rubidium calcium cadmium chloride (RbCaCdCl5) [C2/c] by r2SCAN with spin–orbit coupling -> spin splitting ΔEVB 0.00 meV, valence-band spin-splitting constant 0.00 eV Å, conduction band spin-splitting energy 0.00 meV, spin-splitting coefficient α for conduction electrons 0.00 eV Å
rubidium scandium niobium oxide (Rb3ScNb2O8) [P-3m1] by r2SCAN with spin–orbit coupling -> spin splitting ΔEVB 0.00 meV, valence-band spin-splitting constant 0.00 eV Å, conduction band spin-splitting energy 0.00 meV, spin-splitting coefficient α for conduction electrons 0.00 eV Å
Ge2S3 [Pnma] by r2SCAN with spin–orbit coupling -> spin splitting ΔEVB 0.00 meV, valence-band spin-splitting constant 0.00 eV Å, conduction band spin-splitting energy 0.00 meV, spin-splitting coefficient α for conduction electrons 0.00 eV Å
Na2Th(PO4)2 [C2/c] by r2SCAN with spin–orbit coupling -> spin splitting ΔEVB 0.00 meV, valence-band spin-splitting constant 0.00 eV Å, conduction band spin-splitting energy 0.00 meV, spin-splitting coefficient α for conduction electrons 0.00 eV Å
Na2Pd(NO3)4 [P21/c] by r2SCAN with spin–orbit coupling -> spin splitting ΔEVB 0.00 meV, valence-band spin-splitting constant 0.00 eV Å, conduction band spin-splitting energy 0.00 meV, spin-splitting coefficient α for conduction electrons 0.00 eV Å
TlCdTeCl [P3m1] by r2SCAN with spin–orbit coupling -> spin splitting ΔEVB 17 meV, conduction band spin-splitting energy 22 meV, spin-splitting coefficient α for conduction electrons 0.69 eV Å
KIBrF [R3m] by r2SCAN with spin–orbit coupling -> spin splitting ΔEVB 0.00 meV, conduction band spin-splitting energy 12 meV, spin-splitting coefficient α for conduction electrons 0.15 eV Å
Na2Cd3(P2O7)2 [P-1] by r2SCAN with spin–orbit coupling -> spin splitting ΔEVB 0.00 meV, valence-band spin-splitting constant 0.00 eV Å, conduction band spin-splitting energy 0.00 meV, spin-splitting coefficient α for conduction electrons 0.00 eV Å
SrLaAgTe2Se [Cmcm] by r2SCAN with spin–orbit coupling -> spin splitting ΔEVB 0.00 meV, valence-band spin-splitting constant 0.00 eV Å, conduction band spin-splitting energy 0.00 meV, spin-splitting coefficient α for conduction electrons 0.00 eV Å
strontium lanthanum gold oxide (SrLaAuO3) [Cmcm] by r2SCAN with spin–orbit coupling -> spin splitting ΔEVB 0.00 meV, valence-band spin-splitting constant 0.00 eV Å, conduction band spin-splitting energy 0.00 meV, spin-splitting coefficient α for conduction electrons 0.00 eV Å
NbOBr3 [P-421m] by r2SCAN with spin–orbit coupling -> spin splitting ΔEVB 4 meV, conduction band spin-splitting energy 8 meV, spin-splitting coefficient α for conduction electrons 0.10 eV Å
potassium cerium chloride (K2CeCl6) [C2/m] by r2SCAN with spin–orbit coupling -> spin splitting ΔEVB 0.00 meV, valence-band spin-splitting constant 0.00 eV Å, conduction band spin-splitting energy 0.00 meV, spin-splitting coefficient α for conduction electrons 0.00 eV Å
spurrite Ca5Si2O8(CO3) by r2SCAN with spin–orbit coupling -> spin splitting ΔEVB 0.00 meV, valence-band spin-splitting constant 0.00 eV Å, conduction band spin-splitting energy 0.00 meV, spin-splitting coefficient α for conduction electrons 0.00 eV Å
ordered NaIn0.75Ga0.25S2 [R-3m] by r2SCAN with spin–orbit coupling -> spin splitting ΔEVB 0.00 meV, valence-band spin-splitting constant 0.00 eV Å, conduction band spin-splitting energy 0.00 meV, spin-splitting coefficient α for conduction electrons 0.00 eV Å
Cu3NbSe2S2 [Cmm2] by r2SCAN with spin–orbit coupling -> spin splitting ΔEVB 3 meV, valence-band spin-splitting constant 0.10 eV Å, conduction band spin-splitting energy 0.00 meV, spin-splitting coefficient α for conduction electrons 0.07 eV Å
lithium strontium yttrium sulfide (LiSrYS3) [C2/m] by r2SCAN with spin–orbit coupling -> spin splitting ΔEVB 0.00 meV, valence-band spin-splitting constant 0.00 eV Å, conduction band spin-splitting energy 0.00 meV, spin-splitting coefficient α for conduction electrons 0.00 eV Å
olivine Li2ZnCl4 by r2SCAN with spin–orbit coupling -> spin splitting ΔEVB 0.00 meV, valence-band spin-splitting constant 0.00 eV Å, conduction band spin-splitting energy 0.00 meV, spin-splitting coefficient α for conduction electrons 0.00 eV Å
Cd(H2PO2)2 [C2/c] by r2SCAN with spin–orbit coupling -> spin splitting ΔEVB 0.00 meV, valence-band spin-splitting constant 0.00 eV Å, conduction band spin-splitting energy 0.00 meV, spin-splitting coefficient α for conduction electrons 0.00 eV Å
xenotime YPO4 by r2SCAN with spin–orbit coupling -> spin splitting ΔEVB 0.00 meV, valence-band spin-splitting constant 0.00 eV Å, conduction band spin-splitting energy 0.00 meV, spin-splitting coefficient α for conduction electrons 0.00 eV Å
Al4GeO8 [C2/m] by r2SCAN with spin–orbit coupling -> spin splitting ΔEVB 0.00 meV, valence-band spin-splitting constant 0.00 eV Å, conduction band spin-splitting energy 0.00 meV, spin-splitting coefficient α for conduction electrons 0.00 eV Å
TlHCl2 [I4/mcm] by r2SCAN with spin–orbit coupling -> spin splitting ΔEVB 0.00 meV, valence-band spin-splitting constant 0.00 eV Å, conduction band spin-splitting energy 0.00 meV, spin-splitting coefficient α for conduction electrons 0.00 eV Å
SrTa2N4 [Cmcm] by r2SCAN with spin–orbit coupling -> spin splitting ΔEVB 0.00 meV, valence-band spin-splitting constant 0.00 eV Å, conduction band spin-splitting energy 0.00 meV, spin-splitting coefficient α for conduction electrons 0.00 eV Å
sodium strontium indium chloride (NaSrInCl6) [P-31c] by r2SCAN with spin–orbit coupling -> spin splitting ΔEVB 0.00 meV, valence-band spin-splitting constant 0.00 eV Å, conduction band spin-splitting energy 0.00 meV, spin-splitting coefficient α for conduction electrons 0.00 eV Å
Ba(OH)Br [P63mc] by r2SCAN with spin–orbit coupling -> spin splitting ΔEVB 0.00 meV, conduction band spin-splitting energy 0.00 meV
cesium sodium bismuth chloride (Cs2NaBiCl6) [Fm-3m] by r2SCAN with spin–orbit coupling -> spin splitting ΔEVB 0.00 meV, valence-band spin-splitting constant 0.00 eV Å, conduction band spin-splitting energy 0.00 meV, spin-splitting coefficient α for conduction electrons 0.00 eV Å
ordered CdTe0.75S0.25 [Pmm2] by r2SCAN with spin–orbit coupling -> spin splitting ΔEVB 0.00 meV, valence-band spin-splitting constant 0.11 eV Å, conduction band spin-splitting energy 0.00 meV, spin-splitting coefficient α for conduction electrons 0.05 eV Å
BiCdSe2Br [C2/m] by r2SCAN with spin–orbit coupling -> spin splitting ΔEVB 0.00 meV, valence-band spin-splitting constant 0.00 eV Å, conduction band spin-splitting energy 0.00 meV, spin-splitting coefficient α for conduction electrons 0.00 eV Å
C30H44N2O4 [P-1] by r2SCAN with spin–orbit coupling -> spin splitting ΔEVB 0.00 meV, valence-band spin-splitting constant 0.00 eV Å, conduction band spin-splitting energy 0.00 meV, spin-splitting coefficient α for conduction electrons 0.00 eV Å
radium indium oxide (Ra3In2O6) [I4/mmm] by r2SCAN with spin–orbit coupling -> spin splitting ΔEVB 0.00 meV, valence-band spin-splitting constant 0.00 eV Å, conduction band spin-splitting energy 0.00 meV, spin-splitting coefficient α for conduction electrons 0.00 eV Å
vanadium oxide (V2O5) [Pnma] by r2SCAN with spin–orbit coupling -> spin splitting ΔEVB 0.00 meV, valence-band spin-splitting constant 0.00 eV Å, conduction band spin-splitting energy 0.00 meV, spin-splitting coefficient α for conduction electrons 0.00 eV Å
C13H18O2S5 [C2/c] by r2SCAN with spin–orbit coupling -> spin splitting ΔEVB 0.00 meV, valence-band spin-splitting constant 0.00 eV Å, conduction band spin-splitting energy 0.00 meV, spin-splitting coefficient α for conduction electrons 0.00 eV Å
sodium gallium hafnium bromide (NaGaHfBr6) [P-31c] by r2SCAN with spin–orbit coupling -> spin splitting ΔEVB 0.00 meV, valence-band spin-splitting constant 0.00 eV Å, conduction band spin-splitting energy 0.00 meV, spin-splitting coefficient α for conduction electrons 0.00 eV Å